DFT results

[r²SCAN+rVV10] Au₃CuTe₂ in R3̄m: mass density = 9.38 g cm⁻³
[DFT (r2SCAN)] AlNi₂Sc in Fm3̄m: mass density = 5.80 g cm⁻³, energy relative to competing phases = -5 meV atom⁻¹, cohesive energy = 4.85 eV/atom, DOS at the Fermi level = 0.54 per eV per atom
[r²SCAN+rVV10] ZrPr₂S₅ in Pnma: mass density = 5.12 g cm⁻³, energy relative to competing phases = -64 meV atom⁻¹
[DFT (r2SCAN)] GaGeO₃ in P3̄1m: mass density = 5.08 g cm⁻³, energy relative to competing phases = 44 meV atom⁻¹, cohesive energy = 4.87 eV/atom
[DFT (r2SCAN)] ordered Ga₀.₅Al₀.₅P₀.₅As₀.₅ in R3m: mass density = 3.901 g cm⁻³, mean nearest-neighbor separation = 2.389 Å, a = 3.936 Å, unit-cell parameter c = 19.28 Å, mean Ga-site bond distance (CN = 4) = 2.411 Å
[DFT (r2SCAN)] TmTa5B12 in Pmmm: mass density = 11.82 g cm⁻³, DOS at the Fermi level = 0.24 per eV per atom
[DFT (r2SCAN)] LuNaTe₂ in P6̄m2: mass density = 6.156 g cm⁻³, mean nearest-neighbor separation = 3.051 Å, a = 4.201 Å, unit-cell parameter c = 31.99 Å
[DFT (r2SCAN)] PtCu₃ in Pm3̄m: mass density = 12.76 g cm⁻³, mean nearest-neighbor separation = 2.608 Å, a = 3.689 Å, mean Pt-site bond distance (CN = 12) = 2.608 Å; vs measured: a = 3.682 Å (ordered Cu3Au type)
[PBE0] ordered Ba₀.₁₂₅Sr₀.₈₇₅AcGaTiO₆ in F4̄3m, spin-restricted: mass density = 7.37 g cm⁻³
[DFT (r2SCAN)] ZnAuZrSc in Pmm2: mass density = 8.71 g cm⁻³
[DFT (r2SCAN)] Ti₂SrBa₂O₇ in I4mm: mass density = 5.71 g cm⁻³, cohesive energy = 6.27 eV/atom
[DFT (r2SCAN)] CuW in Pmmn: mass density = 14.70 g cm⁻³, mean nearest-neighbor separation = 2.605 Å, a = 2.605 Å, length of lattice vector b = 3.930 Å, unit-cell parameter c = 5.459 Å, mean W-site bond distance (CN = 12) = 2.726 Å
[DFT (r2SCAN)] Ca4RhAu in C2/c: mass density = 4.50 g cm⁻³, energy relative to competing phases = -8 meV atom⁻¹, cohesive energy = 3.39 eV/atom, DOS at the Fermi level = 0.52 per eV per atom
[r²SCAN+rVV10] Y₄CN in Imma: mass density = 4.87 g cm⁻³, energy relative to competing phases = 41 meV atom⁻¹, cohesive energy = 5.83 eV/atom, DOS at the Fermi level = 0.58 per eV per atom
[DFT (r2SCAN)] Nb₆Mg₂YbO₁₁ in P3̄m1: mass density = 6.46 g cm⁻³, energy relative to competing phases = 33 meV atom⁻¹, cohesive energy = 6.46 eV/atom, DOS at the Fermi level = 0.11 per eV per atom
[r²SCAN+U] MoV₈In₇O₂₈ in P1: mass density = 4.94 g cm⁻³, energy relative to competing phases = 34 meV atom⁻¹